Task: estimate the r2SCAN, with independent particles result for zirconium tin antimonide (Zr3Sn4Sb2) (C222, no. 21).
Answer: film's extinction coefficient k at 365 nm 2.99 and film's refractive index n at 365 nm 2.70